DFT results

r2SCAN+rVV10 gives amorphous germanium-tellurium-selenium (5 at.% Ge, 80 at.% Te and 15 at.% Se) (remark: a learned potential made the glass; its conductivities tend to be high) a Cahill–Pohl κ_min at 300 K of 0.23 W/m·K, a high-temperature limit of the Cahill-Pohl minimum thermal conductivity of 0.23 W/m·K, a compressional wave velocity of 2.15 km/s and a shear wave speed of 1.14 km/s.